With G0W0 from r2SCAN, we obtain for periclase (MgO) (start: r²SCAN) a least direct gap by G0W0 from r2SCAN of 8.11 eV and an excess of the least direct gap over the band gap by G0W0 from r2SCAN of 0.00 eV. In experiments on it, the band gap is 7.7 eV (approximate).

With G0W0 from r2SCAN, we obtain for Bi14MoO24 in P1 (start: r²SCAN) a least direct gap by G0W0 from r2SCAN of 4.18 eV and an excess of the least direct gap over the band gap by G0W0 from r2SCAN of 0.06 eV.